DFT results

- LaCr2Si2C (P4/mmm): DFT-r2SCAN volume of the unit cell 86.97 Å³, number of formula units Z 1
- Sc2Ru3Ga5 (C2/c): DFT-r2SCAN unit cell volume 638.8 Å³, number of formula units Z 4
- SiTeS (P2_1/c): r²SCAN+D4 unit-cell volume (12 atoms) 360.2 Å³, volume per atom 30.02 Å³
- Si3As4 (P-43m): r²SCAN+rVV10 conventional cell volume 149.5 Å³, number of formula units Z 1
- ZrPd2O6 (P-31m): DFT (LDA) volume of the conventional unit cell 98.34 Å³, number of formula units Z 1
- alpha-GaPO4 (P3121): DFT (LDA) unit-cell volume 220.8 Å³, number of atoms in the cell 18, volume per atom 12.26 Å³
- MgHg4SSe4 (Cm): DFT-r2SCAN unit-cell volume 565.2 Å³, number of formula units Z 2
- ScMnC2 (P4/nmm): mBEEF (remark: doubtful) unit cell volume 85.58 Å³, number of atoms in the cell 8
- Li2PtH4 (I4/mmm): r²SCAN+rVV10 volume of the conventional unit cell 129.6 Å³, number of atoms in the cell 14
- CsAl2Ge3SiTe2 (Amm2): DFT-r2SCAN cell volume 517.3 Å³, number of atoms in the cell 18, volume per atom 28.74 Å³
- Ag5Ge (R32): optB88-vdW volume of the conventional unit cell (hexagonal axes, Z = 3) 323.0 Å³
- CdZn2S2Se (Imm2): r²SCAN+D4 volume of the unit cell (12 atoms) 264.8 Å³
- baddeleyite-type TaNO: SevenNet-0 (machine-learned potential) unit cell volume 131.0 Å³, number of formula units Z 4
- layered perovskite LiLaNb2O7 (I-4m2): DFT (LDA) unit cell volume (22 atoms) 281.6 Å³
- TaPd2Zn (P4/mmm): DFT-r2SCAN volume of the unit cell (Z = 1) 59.93 Å³
- Cs2AuBi (Cmcm): PET-OMat-S (machine-learned potential) unit cell volume (16 atoms) 743.5 Å³
- ordered ZnTe0.2Se0.8 (I-4m2): r²SCAN+rVV10 cell volume (20 atoms) 470.2 Å³, volume per atom 23.51 Å³
- Li3Pb2PaS6 (C2/m): DFT-r2SCAN volume of the unit cell (24 atoms) 544.3 Å³
- Nb2CoNiSi4 (Pm): DFT-HSE06 unit cell volume (Z = 1) 103.6 Å³
- K2NaN9 (C2/m): DFT-PBEsol volume of the conventional unit cell 433.6 Å³, number of formula units Z 2
- Th3Ni13B2 (P6/mmm): DFT-r2SCAN volume of the conventional unit cell 234.9 Å³, number of atoms in the cell 18
- GaAl3P2As2 (Pm): DFT-PBE volume of the conventional unit cell 177.4 Å³, number of atoms in the cell 8
- Nb4InGa (C2/m): DFT-r2SCAN conventional cell volume 218.4 Å³, number of atoms in the cell 12
- TaCu2Al (P4/mmm): SevenNet-l3i5 (machine-learned potential) cell volume V 56.68 Å³, number of formula units Z 1, volume per atom 14.17 Å³